First-principles data

We ran r²SCAN on Co3Al3Si (R-3m) and found that its unit cell volume (hexagonal axes) is 260.4 Å³ and its number of atoms in the cell is 21. When NaNiF4 (P2_1/c, No. 14) is calculated with r2SCAN+rVV10, the cell volume (Z = 2) is 139.6 Å³. When CdPb3SSeTe2 (Cm, No. 8) is calculated with r2SCAN0+SOC, the cell volume V (16 atoms) is 507.1 Å³. We ran PBE on 4H-ZnS (P63mc) and found that its volume of the conventional unit cell (Z = 4) is 164.4 Å³. When RbPoO3 (Pm-3m) is calculated with r²SCAN, the unit cell volume (Z = 1) is 77.95 Å³. When SrAl2P2 (P6_3/mmc, No. 194) is calculated with optPBE-vdW, the unit cell volume is 232.0 Å³ and the number of formula units Z is 2. When V3C2N (C2/m) is calculated with GFN1-xTB (tight binding), the unit-cell volume (12 atoms) is 103.7 Å³. When BaCuBi2 (Cmcm, No. 63) is calculated with r2SCAN+rVV10, the cell volume V is 478.1 Å³, the number of formula units Z is 4 and the volume per atom is 29.88 Å³.